Simulation summary

Calculations on BaSrBiTaO$_6$ (P2$_1$, No. 4) with DFT-HSE06 yield a calculated band gap of 4.0 eV.
With GLLB-SC, we obtain for HgMgS$_2$ (R3m, No. 160) a hole effective mass m$_h$* harmonically averaged over directions of 0.392 m₀.
Calculations on Li$_2$PdSn (Fm$\bar{3}$m, No. 225) with DFT-r2SCAN yield a formation energy from the elements of -0.4 eV atom⁻¹.
Calculations on Ca$_2$Ga$_2$As (R$\bar{3}$m, No. 166) with DFT-r2SCAN yield a net spin moment of 0.0 μB per atom.
Calculations on InAl$_2$As$_2$Sb (Imm2, No. 44) with HSE06@PBE yield a calculated minimum direct energy gap of 1.321 eV.
Calculations on Mo (Im$\bar{3}$m, No. 229) with DFT-PBEsol yield a D(E) averaged from about 0.4 eV below to about 0.4 eV above E$_F$ of 0.645 states/eV per atom, a G$_{VRH}$ of 126.5 GPa, a Hill Young's modulus E$_H$ of 329.9 GPa, a C11 of 495.3 GPa, a C12 of 173.7 GPa and a C44 of 107.6 GPa. Experimentally, it has a shear modulus of 126 GPa (polycrystal, 293 K), a Young's modulus of 324 GPa (wire), a C11 of 460 GPa (bcc, single crystal, 298 K), a C12 of 176 GPa (bcc, single crystal, 298 K) and a C44 of 109.2 GPa (bcc, 298 K).
Calculations on TaMo$_2$ (Fmmm, No. 69) with EAM (force field) yield a V/N of 16 Å³/atom.
Calculations on AsTe$_3$ (R$\bar{3}$m, No. 166) with optB86b-vdW yield a ρ$_{calc}$ of 6.38 g/cm3 and an E$_{compound}$ − E$_{competing}$ phases of 30 meV/atom.
With DFT-r2SCAN, we obtain for fcc Pt a room-temperature resistivity of 10 μΩ cm. Experimentally, it has a resistivity of 10.7 μΩ cm (293 K).
With DFT-PBEsol, we obtain for Mn3InC (Pm-3m) (on the lattice of Ti3InC) a D(E) averaged from about 0.2 eV below to about 0.2 eV above E$_F$ of 0.713 states/eV per atom, a spin polarisation in the vicinity of the Fermi level of -39.45 %, a maximum local spin moment of 3.171 Bohr magnetons, an unscreened plasma energy averaged over polarisation directions of 3.215 eV and a direction-averaged ρλ of 14.98 10⁻¹⁶ Ω m².
With DFT-r2SCAN, we obtain for K$_2$BaCd$_3$ (P6$_3$/mmc, No. 194) a V/N of 39 Å³/atom.
Calculations on zinc-blende GaP (F-43m) (+1.6% biaxial strain in the (001) plane, other dimensions held) with DFT-PBEsol yield a calculated band gap of 1.4 eV. Experimentally, unstrained GaP (F-43m) has a band gap of 2.24 eV (300 K).
With DFT-r2SCAN, we obtain for YPd2Al (Fm-3m) a ρ$_{calc}$ of 7.63 g/cm3, an E$_{compound}$ − E$_{competing}$ phases of 104 meV/atom, an atomization energy per atom of 4.84 eV atom⁻¹ and a D(E$_F$) of 0.48 per eV per atom.
With r2SCAN+rVV10, we obtain for NaGaS$_2$ (I$\bar{4}$2d, No. 122) a net spin moment of 0.0 μB per atom.
Calculations on CoFe$_2$TcO$_6$ (R3, No. 146) with r2SCAN+U yield a maximum atomic magnetic moment μ$_{max}$ of 3.91 Bohr magnetons, a magnetization of 0.00 T and a FM stabilisation energy against the most favourable competing order of -216.2 meV per magnetic atom.
With DFT (LDA), we obtain for GaAl$_2$P$_3$ (I$\bar{4}$m2, No. 119) (+1.6% strain applied along the [001] axis) a V/N of 20 Å³/atom.